We ran HISS on TaW4Mo (P-3m1) and found that its cell volume (Z = 1) is 95.59 Å³.
When NiPd3Sb2 (Ibam, no. 72) is calculated with r2SCAN meta-GGA, the volume of the unit cell (Z = 4) is 413.5 Å³.
When Ni6Co2CuIn6 (R-3, no. 148) is calculated with DFT (PBEsol), the unit cell volume (hexagonal axes, 45 atoms) is 691.6 Å³.
When PbHfO3 (I4/m) is calculated with r2SCAN meta-GGA, the cell volume V is 681.2 Å³, the number of atoms in the cell is 40 and the volume per atom is 17.03 Å³.
When InGa3Te2Se2 (P3m1, no. 156) is calculated with PET-OMat-S+D3(BJ) (machine-learned potential), the unit-cell volume is 226.4 Å³ and the number of formula units Z is 1.
We ran r2SCAN meta-GGA on TlPdF6 (P42/m) and found that its volume of the conventional unit cell is 190.4 Å³ and its number of formula units Z is 2.
We ran DFT (PBE) on MnFeCo2P2 (Pmn2_1, no. 31) and found that its unit-cell volume (Z = 2) is 133.0 Å³ and its volume per atom is 11.08 Å³.
When Zr3Ga4 (Immm, no. 71) is calculated with r2SCAN meta-GGA, the volume of the conventional unit cell (14 atoms) is 261.1 Å³.